| compound | symmetry | case | functional | thermoelectric power at 900 K and a carrier density of 1e+18 cm⁻³ [μV/K] | thermoelectric power at 900 K and a carrier density of 1e+19 cm⁻³ [μV/K] | thermoelectric power at 900 K and a carrier density of 1e+20 cm⁻³ [μV/K] | thermoelectric power at 900 K and a carrier density of 1e+21 cm⁻³ [μV/K] |
|---|---|---|---|---|---|---|---|
| Ba2LaC3O9F | P21/m | hole carriers | r2SCAN with spin–orbit coupling | 709 | 511 | 313 | 125 |